crystal & method & remark & result \\
\hline
Fm-3m Co2FeSi(100) on Pa-3 FeS2(100) & r2SCAN+rVV10 & this method failed a lab check: work of separation & work of interfacial separation 2.79 J m⁻² \\
BeSe(110) on a CuCl(110) substrate & r2SCAN+rVV10 & - & work of separation (WoS) 0.88 J m⁻²; min. cross-interface atomic distance 2.12 angstrom; interface dipole potential step 0.44 eV \\
ScS(100) on a SrO$_2$(001) substrate & r2SCAN+rVV10 & this method failed a lab check: work of separation & work of interfacial separation 5.99 J m⁻² \\
PtSn(10$\bar{1}$1) on a PdTe(10$\bar{1}$1) substrate, fit 3 & r2SCAN+rVV10 & - & work of interfacial separation 1.84 J m⁻²; smallest cross-interface atomic separation 2.56 angstrom; Φ(PtSn) − Φ(PdTe) 0.117 eV \\
SmSI(0001) on a CuGaSe$_2$(110) substrate & r2SCAN+rVV10 & - & work of interfacial separation 0.187 J m⁻²; smallest cross-interface atomic separation 3.67 angstrom; interface dipole barrier -0.128 eV \\
MoP(0001) on a Mg$_2$GeO$_4$(111) substrate & r2SCAN+rVV10 & this method failed a lab check: work of separation & work of interfacial separation 3.33 J m⁻² \\
Nb$_3$Sn(100) on a ZrRu(100) substrate & r2SCAN+rVV10 & - & work of interfacial separation 4.43 J m⁻²; smallest cross-interface atomic separation 2.38 angstrom; Φ(Nb$_3$Sn) − Φ(ZrRu) -0.34 eV \\
VTc(110) on a PdCu$_3$(110) substrate & r2SCAN+rVV10 & - & work of interfacial separation 3.88 J m⁻²; smallest cross-interface atomic separation 2.43 angstrom; Φ(VTc) − Φ(PdCu$_3$) 0.40 eV \\
NbIr(110) on a cubic LaAlO$_3$(110) substrate & r2SCAN+rVV10 & this method failed a lab check: work of separation & work of interfacial separation 2.36 J m⁻² \\
I41/a CaWO4(001) on P63mc CdSe(11-20) & r2SCAN+rVV10 & - & work of interfacial separation 0.52 J m⁻²; smallest cross-interface atomic separation 2.39 angstrom; interface dipole barrier -0.37 eV \\
TaB$_2$(10$\bar{1}$1) on a NbB$_2$(10$\bar{1}$1) substrate & r2SCAN+rVV10 & - & work of interfacial separation 4.06 J m⁻²; smallest cross-interface atomic separation 1.78 angstrom; Φ(TaB$_2$) − Φ(NbB$_2$) 0.105 eV \\
AgAlS$_2$(110) on a CaF$_2$(110) substrate, fit 3 & r2SCAN+rVV10 & - & work of interfacial separation 0.844 J m⁻²; smallest cross-interface atomic separation 1.73 angstrom; interface dipole barrier 2.68 eV \\
cubic ZnS(110) on an AgAlTe$_2$(101) substrate & r2SCAN+rVV10 & - & work of interfacial separation 0.281 J m⁻²; smallest cross-interface atomic separation 2.32 angstrom; interface dipole barrier 0.0768 eV \\
SrTe(100) on an AlAs(110) substrate & r2SCAN+rVV10 & - & work of interfacial separation 0.34 J m⁻²; smallest cross-interface atomic separation 2.80 angstrom; interface dipole barrier -1.02 eV \\
TiSi$_2$(001) [Cmcm] on a TaBO$_4$(110) substrate & r2SCAN+rVV10 & this method failed a lab check: work of separation & work of interfacial separation 1.33 J m⁻² \\
C2/m Nb6C5(11-1) on P-31m SrSb2O6(11-20) & r2SCAN+rVV10 & this method failed a lab check: work of separation & work of interfacial separation 3.68 J m⁻² \\